Computed values

A vacancy of Ga next to a vacancy of O in beta-Ga2O3 (C2/m) was studied in PBE0 (remark: v_Ga–v_O can rearrange into a lower defect; v_Ga can rearrange into a lower defect), where its E<sub>b</sub> (isolated defects minus complex) for V<sub>Ga</sub><sup>3-</sup> + V<sub>O</sub><sup>2+</sup> ⇌ (V<sub>Ga</sub>-V<sub>O</sub>)<sup>-</sup> equals 3.54 eV.
Si at the In position complexed with Si at the In position (Si<sub>In</sub>–Si<sub>In</sub>) in CuAu-I ordered In<sub>0.5</sub>Ga<sub>0.5</sub>As (an ordered alloy) was studied in HSE06 hybrid DFT, where its E<sub>b</sub> (isolated defects minus complex) for Si<sub>In</sub><sup>+</sup> + Si<sub>In</sub><sup>+</sup> ⇌ (Si<sub>In</sub>-Si<sub>In</sub>)<sup>2+</sup> equals -0.30 eV.
La at the Hf position complexed with Li in an interstitial position (La<sub>Hf</sub>–Li<sub>i</sub>) in m-HfO<sub>2</sub> was studied in r2SCAN meta-GGA (remark: some electrons of La_Hf–Li_i(-2) may be the host's own; some electrons of Li_i(-1) may be the host's own), where its E<sub>b</sub> (isolated defects minus complex) for La<sub>Hf</sub><sup>-</sup> + Li<sub>i</sub><sup>-</sup> ⇌ (La<sub>Hf</sub>-Li<sub>i</sub>)<sup>2-</sup> equals 0.05 eV.
N at the O position complexed with an O monovacancy (N<sub>O</sub>–V<sub>O</sub>) in ZnO was studied in HSE06 hybrid DFT, where its E<sub>b</sub> (isolated defects minus complex) for N<sub>O</sub><sup>0</sup> + V<sub>O</sub><sup>2+</sup> ⇌ (N<sub>O</sub>-V<sub>O</sub>)<sup>2+</sup> equals 0.24 eV, its E<sub>b</sub> (isolated defects minus complex) for N<sub>O</sub><sup>-</sup> + V<sub>O</sub><sup>2+</sup> ⇌ (N<sub>O</sub>-V<sub>O</sub>)<sup>+</sup> equals 1.09 eV and its E<sub>b</sub> (isolated defects minus complex) for N<sub>O</sub><sup>-</sup> + V<sub>O</sub><sup>0</sup> ⇌ (N<sub>O</sub>-V<sub>O</sub>)<sup>-</sup> equals 0.10 eV.
Within HSE06 hybrid DFT, Mg at the Ti position complexed with Nb at the Ti position (Mg<sub>Ti</sub>–Nb<sub>Ti</sub>) in anatase TiO<sub>2</sub> (remark: the host may rearrange around Mg_Ti–Nb_Ti(+2); the host may rearrange around Mg_Ti(+1)) is found to have an E<sub>b</sub> (isolated defects minus complex) for Mg<sub>Ti</sub><sup>+</sup> + Nb<sub>Ti</sub><sup>+</sup> ⇌ (Mg<sub>Ti</sub>-Nb<sub>Ti</sub>)<sup>2+</sup> of 0.00 eV.
B on Al's site next to Hf on Al's site in wurtzite AlN (P63mc) was studied in PBE0, where its E<sub>b</sub> (isolated defects minus complex) for B<sub>Al</sub><sup>+</sup> + Hf<sub>Al</sub><sup>+</sup> ⇌ (B<sub>Al</sub>-Hf<sub>Al</sub>)<sup>2+</sup> equals -0.18 eV, its E<sub>b</sub> (isolated defects minus complex) for B<sub>Al</sub><sup>0</sup> + Hf<sub>Al</sub><sup>+</sup> ⇌ (B<sub>Al</sub>-Hf<sub>Al</sub>)<sup>+</sup> equals 0.17 eV, its E<sub>b</sub> (isolated defects minus complex) for B<sub>Al</sub><sup>0</sup> + Hf<sub>Al</sub><sup>0</sup> ⇌ (B<sub>Al</sub>-Hf<sub>Al</sub>)<sup>0</sup> equals 0.41 eV and its E<sub>b</sub> (isolated defects minus complex) for B<sub>Al</sub><sup>0</sup> + Hf<sub>Al</sub><sup>-</sup> ⇌ (B<sub>Al</sub>-Hf<sub>Al</sub>)<sup>-</sup> equals 0.81 eV.
S at the N position complexed with a B monovacancy (S<sub>N</sub>–V<sub>B</sub>) in c-BN was studied in PBE0 (remark: S_N–v_B(0) has rearranged away from the named sites), where its E<sub>b</sub> (isolated defects minus complex) for S<sub>N</sub><sup>+</sup> + V<sub>B</sub><sup>-</sup> ⇌ (S<sub>N</sub>-V<sub>B</sub>)<sup>0</sup> equals 3.91 eV.
Within PBE0, F at the O position complexed with a N monovacancy (F<sub>O</sub>–V<sub>N</sub>) in sinoite (Si<sub>2</sub>N<sub>2</sub>O) (remark: F_O–v_N can rearrange into a lower defect; v_N can rearrange into a lower defect) is found to have an E<sub>b</sub> (isolated defects minus complex) for F<sub>O</sub><sup>+</sup> + V<sub>N</sub><sup>+</sup> ⇌ (F<sub>O</sub>-V<sub>N</sub>)<sup>2+</sup> of -0.49 eV and an E<sub>b</sub> (isolated defects minus complex) for F<sub>O</sub><sup>-</sup> + V<sub>N</sub><sup>-</sup> ⇌ (F<sub>O</sub>-V<sub>N</sub>)<sup>2-</sup> of 0.03 eV.
Within HSE06 hybrid DFT, Al at the Sn position complexed with N at the O position (Al<sub>Sn</sub>–N<sub>O</sub>) in rutile SnO<sub>2</sub> (No. 136) is found to have an E<sub>b</sub> (isolated defects minus complex) for Al<sub>Sn</sub><sup>-</sup> + N<sub>O</sub><sup>0</sup> ⇌ (Al<sub>Sn</sub>-N<sub>O</sub>)<sup>-</sup> of 0.07 eV.
Si on In's site next to a vacancy of In in bixbyite In2O3 (Ia-3) was studied in r2SCAN meta-GGA (remark: the host may rearrange around Si_In–v_In(+3); v_In(+2) can rearrange into a lower defect; the host may rearrange around v_In(+2)), where its E<sub>b</sub> (isolated defects minus complex) for Si<sub>In</sub><sup>+</sup> + V<sub>In</sub><sup>2+</sup> ⇌ (Si<sub>In</sub>-V<sub>In</sub>)<sup>3+</sup> equals 0.75 eV.
Mg at the Si position complexed with O in an interstitial position (Mg<sub>Si</sub>–O<sub>i</sub>) in beta-Si<sub>3</sub>N<sub>4</sub> (No. 176) was studied in r2SCAN meta-GGA (remark: Mg_Si–O_i can rearrange into a lower defect), where its E<sub>b</sub> (isolated defects minus complex) for Mg<sub>Si</sub><sup>-</sup> + O<sub>i</sub><sup>0</sup> ⇌ (Mg<sub>Si</sub>-O<sub>i</sub>)<sup>-</sup> equals 0.95 eV and its E<sub>b</sub> (isolated defects minus complex) for Mg<sub>Si</sub><sup>2-</sup> + O<sub>i</sub><sup>0</sup> ⇌ (Mg<sub>Si</sub>-O<sub>i</sub>)<sup>2-</sup> equals 0.69 eV.
Al at the Zr position complexed with F at the O position (Al<sub>Zr</sub>–F<sub>O</sub>) in m-ZrO<sub>2</sub> was studied in r2SCAN meta-GGA, where its E<sub>b</sub> (isolated defects minus complex) for Al<sub>Zr</sub><sup>0</sup> + F<sub>O</sub><sup>+</sup> ⇌ (Al<sub>Zr</sub>-F<sub>O</sub>)<sup>+</sup> equals 0.24 eV and its E<sub>b</sub> (isolated defects minus complex) for Al<sub>Zr</sub><sup>-</sup> + F<sub>O</sub><sup>+</sup> ⇌ (Al<sub>Zr</sub>-F<sub>O</sub>)<sup>0</sup> equals 0.58 eV.
Si at the Hf position complexed with an O self-interstitial (Si<sub>Hf</sub>–O<sub>i</sub>) in ordered Hf<sub>0.5</sub>Zr<sub>0.5</sub>O<sub>2</sub> (No. 7) (an ordered alloy) was studied in HSE06 hybrid DFT, where its E<sub>b</sub> (isolated defects minus complex) for Fermi energy at mid-gap equals 0.96 eV and its E<sub>b</sub> (isolated defects minus complex) for neutral pair from neutral constituents equals 0.91 eV.
C on O's site next to interstitial F in α-quartz SiO2 (P3221) was studied in PBE0 (remark: C_O–F_i(+3) can rearrange into a lower defect; C_O–F_i(+3) may not be converged; C_O–F_i can rearrange into a lower defect; the host may rearrange around C_O–F_i(+3); F_i(+1) can rearrange into a lower defect; F_i can rearrange into a lower defect), where its E<sub>b</sub> (isolated defects minus complex) for C<sub>O</sub><sup>2+</sup> + F<sub>i</sub><sup>+</sup> ⇌ (C<sub>O</sub>-F<sub>i</sub>)<sup>3+</sup> equals 4.30 eV.
Al at the Si position complexed with Mg at the Si position (Al<sub>Si</sub>–Mg<sub>Si</sub>) in 4H-SiC was studied in r2SCAN meta-GGA, where its E<sub>b</sub> (isolated defects minus complex) for Al<sub>Si</sub><sup>-</sup> + Mg<sub>Si</sub><sup>+</sup> ⇌ (Al<sub>Si</sub>-Mg<sub>Si</sub>)<sup>0</sup> equals 0.35 eV, its E<sub>b</sub> (isolated defects minus complex) for Al<sub>Si</sub><sup>-</sup> + Mg<sub>Si</sub><sup>0</sup> ⇌ (Al<sub>Si</sub>-Mg<sub>Si</sub>)<sup>-</sup> equals 0.01 eV, its E<sub>b</sub> (isolated defects minus complex) for Al<sub>Si</sub><sup>-</sup> + Mg<sub>Si</sub><sup>-</sup> ⇌ (Al<sub>Si</sub>-Mg<sub>Si</sub>)<sup>2-</sup> equals -0.32 eV and its E<sub>b</sub> (isolated defects minus complex) for Al<sub>Si</sub><sup>-</sup> + Mg<sub>Si</sub><sup>2-</sup> ⇌ (Al<sub>Si</sub>-Mg<sub>Si</sub>)<sup>3-</sup> equals -0.94 eV.
Within HSE06 hybrid DFT, Cd on Ga's site next to Li on Ga's site in wurtzite GaN (P63mc) (remark: the host may rearrange around Cd_Ga–Li_Ga(0)) is found to have an E<sub>b</sub> (isolated defects minus complex) for Cd<sub>Ga</sub><sup>0</sup> + Li<sub>Ga</sub><sup>0</sup> ⇌ (Cd<sub>Ga</sub>-Li<sub>Ga</sub>)<sup>0</sup> of 1.05 eV.
H in an interstitial position complexed with H in an interstitial position (H<sub>i</sub>–H<sub>i</sub>) in cubic diamond (C) was studied in HSE06 hybrid DFT, where its E<sub>b</sub> (isolated defects minus complex) for H<sub>i</sub><sup>0</sup> + H<sub>i</sub><sup>0</sup> ⇌ (H<sub>i</sub>-H<sub>i</sub>)<sup>0</sup> equals 2.59 eV.
P at the Te position complexed with a Cd monovacancy (P<sub>Te</sub>–V<sub>Cd</sub>) in CdTe was studied in r2SCAN meta-GGA (remark: the host may rearrange around P_Te–v_Cd(-1); P_Te–v_Cd can rearrange into a lower defect), where its E<sub>b</sub> (isolated defects minus complex) for P<sub>Te</sub><sup>-</sup> + V<sub>Cd</sub><sup>0</sup> ⇌ (P<sub>Te</sub>-V<sub>Cd</sub>)<sup>-</sup> equals 0.24 eV.
Within PBE0, a Si-on-Hf antisite defect complexed with Ti at the Hf position (Si<sub>Hf</sub>–Ti<sub>Hf</sub>) in HfSiO<sub>4</sub> (No. 141) (remark: the host may rearrange around Si_Hf–Ti_Hf(+2); the host may rearrange around Si_Hf(+2)) is found to have an E<sub>b</sub> (isolated defects minus complex) for Si<sub>Hf</sub><sup>2+</sup> + Ti<sub>Hf</sub><sup>0</sup> ⇌ (Si<sub>Hf</sub>-Ti<sub>Hf</sub>)<sup>2+</sup> of 0.43 eV.
The Bi–vacancy pair (Bi<sub>Si</sub>–V<sub>Si</sub>) in Si was studied in HSE06 hybrid DFT (remark: the host may rearrange around v_Si(-2)), where its E<sub>b</sub> (isolated defects minus complex) for Bi<sub>Si</sub><sup>+</sup> + V<sub>Si</sub><sup>2-</sup> ⇌ (Bi<sub>Si</sub>-V<sub>Si</sub>)<sup>-</sup> equals 2.14 eV.
O at the P position complexed with S at the P position (O<sub>P</sub>–S<sub>P</sub>) in GaP was studied in HSE06 hybrid DFT, where its E<sub>b</sub> (isolated defects minus complex) for Fermi energy at the valence band edge equals -0.20 eV.
Al at the Ge position complexed with N at the O position (Al<sub>Ge</sub>–N<sub>O</sub>) in argutite (GeO<sub>2</sub>) was studied in PBE0 (remark: Al_Ge–N_O(+3) has rearranged away from the named sites; the host may rearrange around N_O(+4)), where its E<sub>b</sub> (isolated defects minus complex) for Al<sub>Ge</sub><sup>-</sup> + N<sub>O</sub><sup>4+</sup> ⇌ (Al<sub>Ge</sub>-N<sub>O</sub>)<sup>3+</sup> equals 2.80 eV.
Within HSE06 hybrid DFT, Sn at the Ga position complexed with a Ga monovacancy (Sn<sub>Ga</sub>–V<sub>Ga</sub>) in GaAs (remark: Sn_Ga–v_Ga can rearrange into a lower defect; v_Ga can rearrange into a lower defect) is found to have an E<sub>b</sub> (isolated defects minus complex) for Sn<sub>Ga</sub><sup>+</sup> + V<sub>Ga</sub><sup>-</sup> ⇌ (Sn<sub>Ga</sub>-V<sub>Ga</sub>)<sup>0</sup> of 0.49 eV, an E<sub>b</sub> (isolated defects minus complex) for Sn<sub>Ga</sub><sup>+</sup> + V<sub>Ga</sub><sup>2-</sup> ⇌ (Sn<sub>Ga</sub>-V<sub>Ga</sub>)<sup>-</sup> of 0.70 eV and an E<sub>b</sub> (isolated defects minus complex) for Sn<sub>Ga</sub><sup>+</sup> + V<sub>Ga</sub><sup>3-</sup> ⇌ (Sn<sub>Ga</sub>-V<sub>Ga</sub>)<sup>2-</sup> of 0.93 eV.
Hf at the Y position complexed with N at the O position (Hf<sub>Y</sub>–N<sub>O</sub>) in C-type Y<sub>2</sub>O<sub>3</sub> was studied in HSE06 hybrid DFT, where its E<sub>b</sub> (isolated defects minus complex) for Hf<sub>Y</sub><sup>+</sup> + N<sub>O</sub><sup>2+</sup> ⇌ (Hf<sub>Y</sub>-N<sub>O</sub>)<sup>3+</sup> equals -0.36 eV, its E<sub>b</sub> (isolated defects minus complex) for Hf<sub>Y</sub><sup>+</sup> + N<sub>O</sub><sup>0</sup> ⇌ (Hf<sub>Y</sub>-N<sub>O</sub>)<sup>+</sup> equals 0.32 eV, its E<sub>b</sub> (isolated defects minus complex) for Hf<sub>Y</sub><sup>+</sup> + N<sub>O</sub><sup>-</sup> ⇌ (Hf<sub>Y</sub>-N<sub>O</sub>)<sup>0</sup> equals 0.71 eV and its E<sub>b</sub> (isolated defects minus complex) for Hf<sub>Y</sub><sup>0</sup> + N<sub>O</sub><sup>-</sup> ⇌ (Hf<sub>Y</sub>-N<sub>O</sub>)<sup>-</sup> equals 0.46 eV.